Simulation summary

[DFT (r2SCAN)] Hf3O3N2 (Cm, No. 8): mean Bader effective charge QB of Hf = 2.59 e, mean Bader effective charge QB of O = -1.39 e, mean Bader effective charge QB of N = -1.80 e
[DFT (r2SCAN)] Pt3Sn (P63/mmc, No. 194): mean Bader effective charge QB of Pt = -0.41 e, mean Bader effective charge QB of Sn = 1.23 e
[DFT (r2SCAN)] FeB-type YbAg: mean Bader effective charge QB of Yb = 1.27 e, mean Bader effective charge QB of Ag = -1.27 e
[DFT (r2SCAN)] MgIn2 (Cmcm, No. 63): mean Bader effective charge QB of Mg = 1.41 e, mean Bader effective charge QB of In = -0.70 e